Calculated properties

InCdF<sub>5</sub> (C2/c, #15) | r2SCAN meta-GGA | unit cell volume (28 atoms) 439.9 Å³ | volume per atom 15.71 Å³
In<sub>2</sub>BP<sub>3</sub>O<sub>12</sub> (P6<sub>3</sub>/m, #176) | rev-vdW-DF2 | unit cell volume 456.1 Å³ | number of formula units Z 2
InCu<sub>2</sub>Ta (P4/mmm, #123) | r2SCAN meta-GGA | unit cell volume (Z = 1) 62.22 Å³
ordered In<sub>0.25</sub>Ga<sub>0.5</sub>Al<sub>0.25</sub>As (I-42m, #121) | HSE06 hybrid DFT | unit cell volume 387.2 Å³ | number of atoms in the cell 16
CmNi<sub>2</sub> (Fd-3m, #227) | HSEsol | unit cell volume (24 atoms) 355.1 Å³ | volume per atom 14.79 Å³
NbTiCN (R3m, #160) | r2SCAN meta-GGA | unit cell volume (hexagonal axes) 249.8 Å³ | number of formula units Z 6
KH<sub>3</sub>PO<sub>4</sub>Cl (P6<sub>3</sub>mc, #186) | r2SCAN+rVV10 | unit cell volume (Z = 2) 251.0 Å³
Pb2Cd2S3Te (Amm2) | HSE06 hybrid DFT | unit cell volume (16 atoms) 492.9 Å³ | volume per atom 30.81 Å³
Pd2AuSn4 (C2/m) | PET-OMat-S (machine-learned potential) | unit cell volume (Z = 2) 318.8 Å³ | volume per atom 22.77 Å³
Hf2TiMo9 (Immm) | r2SCAN meta-GGA | unit cell volume 392.9 Å³ | number of atoms in the cell 24
SnCo<sub>2</sub>Fe (P4/mmm, #123) | MACE-MPA-0 (machine-learned potential) | unit cell volume 53.36 Å³ | number of formula units Z 1
Zn<sub>4</sub>AsSe<sub>2</sub>I (I-42m, #121) | r2SCANh | unit cell volume (16 atoms) 395.5 Å³
ZrSnS<sub>4</sub> (P2/m, #10) | PBE+D3(BJ) | unit cell volume 134.1 Å³ | number of formula units Z 1
VTi<sub>7</sub>C<sub>4</sub> (R3m, #160) | optB88-vdW | unit cell volume (hexagonal axes) 468.9 Å³ | number of formula units Z 3
MgZnIn4O8 (F-43m) | DFT (PBE) | unit cell volume 742.0 Å³ | number of atoms in the cell 56 | volume per atom 13.25 Å³
2H-SiC (P63mc) | PBEsol+D3 | unit cell volume 41.57 Å³ | number of atoms in the cell 4
TiZr<sub>2</sub>C<sub>2</sub> (C2/m, #12) | r2SCAN meta-GGA | unit cell volume (20 atoms) 291.2 Å³
Cu<sub>2</sub>ScLaO<sub>4</sub> (P-3m1, #164) | HSE06 hybrid DFT | unit cell volume 124.5 Å³ | number of formula units Z 1
rubidium germanium bromide (RbGeBr<sub>3</sub>) (R3m, #160) | r2SCAN+rVV10 | unit cell volume (hexagonal axes, 15 atoms) 504.9 Å³ | volume per atom 33.66 Å³
Cs2LaPuO6 (Fm-3m) | r2SCAN+U | unit cell volume 713.2 Å³ | number of atoms in the cell 40
Pb3SnTe3S (Cm) | r2SCAN meta-GGA | unit cell volume (Z = 4) 1046 Å³ | volume per atom 32.70 Å³
H<sub>4</sub>NI phase III | PET-OMAD-S+D3(BJ) (machine-learned potential) | unit cell volume 146.2 Å³ | number of atoms in the cell 12
TaMoSi2As2 (P4mm) | HSE06 hybrid DFT | unit cell volume 92.89 Å³ | number of formula units Z 1 | volume per atom 15.48 Å³
In4Al3P4As3 (R3m) | r2SCAN meta-GGA | unit cell volume (hexagonal axes, Z = 3) 1028 Å³ | volume per atom 24.48 Å³